{"formula": "Sc3Zn2Ga", "sg": "P4/mmm", "xc": "DFT (r2SCAN)", "real part ε1 of the complex permittivity for 633 nm light": 0.48, "imaginary part of the dielectric constant at a wavelength of 633 nm": 23}
{"formula": "TlWSbO₆", "sg": "No. 46", "xc": "r2SCAN shifted to the HSE06 gap", "n (E ∥ a, λ = 589 nm)": 2.17, "refractive index n along [010] at λ = 589 nm": 2.17, "refractive index at 589 nm for light polarized along c": 2.15}
{"formula": "Rb₄CeO₄", "sg": "No. 2", "xc": "DFT (r2SCAN)", "electric field gradient Vzz at Ce [×10²¹ V/m²]": -10.8, "cerium electric field gradient (EFG) asymmetry parameter": 0.57}
{"formula": "Ti2Mn4Ga3", "sg": "C2/m", "xc": "DFT (r2SCAN)", "remark": "metallic, and in good metals electrons carry most of the heat", "bulk modulus divided by modulus of rigidity": 1.55, "speed of sound (longitudinal) [km s⁻¹]": 5.13, "shear sound velocity [km s⁻¹]": 3.02, "Debye-averaged speed of sound [km s⁻¹]": 3.35, "Debye temperature (ΘD) [K]": 405, "glass limit of κ_lat [W m⁻¹ K⁻¹]": 1.0}
{"formula": "Mg2HfO4", "sg": "C2/m", "xc": "DFT (r2SCAN)", "highest lattice vibrational frequency [1/cm]": 766, "highest long-wavelength LO phonon frequency ωLO [1/cm]": 743, "DOS-weighted average phonon frequency ωav [1/cm]": 382, "Debye temperature from the mean phonon frequency [K]": 733, "width of the widest forbidden frequency range between phonon bands [1/cm]": 0, "zero-point energy correction [meV/atom]": 71.1}
{"formula": "GePb2C2Sn", "sg": "P3m1", "xc": "PET-OMat-S (machine-learned potential)", "lowest q = 0 optical phonon frequency ν_opt (minus sign if imaginary) [1/cm]": 27.40}
{"formula": "Ag₂CO₃", "sg": "No. 11", "case": "uniaxially strained by +0.75% along [100]", "xc": "DFT (PBEsol)", "effective mass of electrons [m_e]": 0.78}
{"formula": "VIr", "sg": "No. 221", "xc": "DFT (r2SCAN)", "ΔEf [eV atom⁻¹]": -0.36}